Al2Si2O7 (C2/c), P on Si's site | DD-RSH-CAM | transition level ε(+/−) measured from the VBM 7.75 eV | transition level ε(+/−) measured down from the CBM 1.95 eV
gallium phosphide (GaP), O_P-V_Ga complex | HSE06 hybrid DFT | transition level ε(0/−) measured from the VBM 0.54 eV | transition level ε(0/−) measured down from the CBM 1.69 eV | transition level ε(−/2−) measured from the VBM 0.80 eV | transition level ε(−/2−) measured down from the CBM 1.44 eV